First-principles data

AgAl3 in P2/c by rev-vdW-DF2 → density of states N(E) averaged over approximately E_F ± 0.2 eV 0.330 states/eV per atom
YIrGe2 in Cmcm, at the lattice parameters of YCoGe2 by r²SCAN → density of states N(E) averaged over approximately E_F ± 0.2 eV 0.394 states/eV per atom